DFT results

When La2Fe2Al [P4/mbm] is calculated with r²SCAN, the distance to the convex hull is 235 meV atom⁻¹, the cohesive energy per atom is 4.12 eV/atom, the DOS(EF) is 0.75 per eV per atom, the band-structure Sommerfeld coefficient γ_band is 8.80 mJ/(mol K²) and the mass density is 6.17 g/cm3. We ran r2SCAN+U on Li2Fe3PtO8 [R-3m] and found that its distance to the convex hull is 32 meV atom⁻¹, its DOS(EF) is 0.20 per eV per atom, its band-structure Sommerfeld coefficient γ_band is 6.6 mJ/(mol K²), its mass density is 5.59 g/cm3 and its ΔHf (incl. SOC) is -1.570 eV/atom. When rhombohedral ReV4 [R-3m] is calculated with r²SCAN, the distance to the convex hull is 0.0 meV atom⁻¹, the cohesive energy per atom is 5.51 eV/atom, the DOS(EF) is 1.12 per eV per atom, the band-structure Sommerfeld coefficient γ_band is 13.25 mJ/(mol K²), the mass density is 9.64 g/cm3 and the ΔHf (incl. SOC) is -0.252 eV/atom. We ran r²SCAN on monoclinic Ge2Si2Sr3 [C2/m] and found that its distance to the convex hull is 40 meV atom⁻¹, its cohesive energy per atom is 3.76 eV/atom, its DOS(EF) is 0.27 per eV per atom, its band-structure Sommerfeld coefficient γ_band is 4.48 mJ/(mol K²) and its mass density is 4.13 g/cm3.